DFT results

* Ca10V3O12(PO4)3F2 in P-6: HSE06 ion-clamped dielectric constant 2.95, n 1.72, Δn 0.008, electronic zero-frequency reflectivity R(0) 0.070, electronic contribution to the polarizability 51.3 Å³ per formula unit
* BaCa(CO3)2 in P321, N on O's site, site 6g at 0.19 0.51 0.64, in the growth that favours it most: r2SCAN with HSE06 band edges (remark: further charges may be stable) formation energy with the Fermi level at midgap 2.31 eV
* ZrPd3Au2 in Cmmm, -2% biaxial strain in the (001) plane: r²SCAN (remark: without LO-TO splitting) highest phonon wavenumber at q = 0 (without LO–TO splitting) 205 cm-1
* Rb2KPuO5 in No. 71: r2SCAN+U occupation n_5f per Pu atom 4.8, band center ε_5f − E_VBM of occupied Pu states -1.80 eV, occupation n_2p per O atom 4.7, band center ε_2p − E_VBM of occupied O states -1.92 eV